Simulation summary

NaCs2SbCl6 (space group P4/mmm, no. 123) by MACE-MPA-0 (machine-learned potential) -> volume of the unit cell (10 atoms) 334.0 Å³
Cd7HgTe8 (space group F-43m, no. 216) by r²SCAN+rVV10 -> volume of the unit cell (64 atoms) 2216 Å³
Au3Ag3Sb2 (space group R3m, no. 160) by PBEsol -> cell volume V (hexagonal axes) 455.4 Å³, number of atoms in the cell 24, volume per atom 18.98 Å³
Ga2PdCo2IrMn2 (space group P-4m2, no. 115) by r2SCAN -> unit cell volume 104.7 Å³, number of atoms in the cell 8, volume per atom 13.09 Å³
Sn2SSe (space group Pmm2, no. 25) by PBE+rVV10L -> unit cell volume 104.4 Å³, number of atoms in the cell 4
U2Rh2In (space group P4/mbm) by r2SCAN (remark: doubtful) -> unit cell volume 210.7 Å³, number of formula units Z 2
InMn3 (space group P6_3/mmc, no. 194) by r2SCAN -> unit cell volume 134.4 Å³, number of formula units Z 2
CaInP (space group P3m1) by r2SCAN -> unit cell volume 78.10 Å³, number of formula units Z 1
FeReP (space group Pnma, no. 62) by r2SCAN -> cell volume V (12 atoms) 139.4 Å³
SrCsAsSe4 (space group P2_12_12_1, no. 19) by r²SCAN+rVV10 -> unit cell volume (28 atoms) 890.4 Å³, volume per atom 31.80 Å³
ZnMnTi2O6 (space group R32) by r²SCAN+U -> unit cell volume (hexagonal axes, 30 atoms) 312.9 Å³, volume per atom 10.43 Å³
TaNb5InBi (space group Pmm2) by PBEsol -> unit cell volume (Z = 1) 148.0 Å³, volume per atom 18.50 Å³
Zr2HI3Br3 (space group Amm2) by optB86b-vdW -> cell volume (18 atoms) 554.9 Å³
post-aragonite strontium carbonate by PBEsol -> cell volume V (10 atoms) 114.6 Å³, volume per atom 11.46 Å³
Ga2AlAs3 (space group Imm2, no. 44) by MACE-MPA-0 (machine-learned potential) -> unit cell volume (12 atoms) 282.6 Å³, volume per atom 23.55 Å³
Ga6MgLa (space group Pmm2, no. 25) by r2SCAN -> unit cell volume (8 atoms) 160.1 Å³
HoSeF (space group Pnma) by r2SCAN -> unit-cell volume (12 atoms) 252.0 Å³
Ta2CuAl3 (space group P63/mmc) by r2SCAN -> unit cell volume 178.3 Å³, number of formula units Z 2
AlNiPSe (space group R3m, no. 160) by LDA -> conventional cell volume (hexagonal axes, 12 atoms) 225.2 Å³
CuY2O2Se2 (space group P-4m2, no. 115) by PBE -> cell volume (Z = 1) 128.3 Å³, volume per atom 18.33 Å³
Bi2InK3 (space group Ibam, no. 72) by r²SCAN+rVV10 -> conventional cell volume (24 atoms) 981.4 Å³
MoWSe6 (space group Pmma, no. 51) by PET-OMAD-S (machine-learned potential) (remark: doubtful: it relaxed to a cell whose proportions differ from the given one's by over 8%) -> volume of the unit cell 512.9 Å³, number of formula units Z 2
ScCuBaSe3 (space group Cmcm, no. 63) by HSE06 -> conventional cell volume 579.8 Å³, number of atoms in the cell 24
NiGeIrO6 (space group P-31c, no. 163) by r²SCAN+U -> volume of the conventional unit cell (18 atoms) 185.4 Å³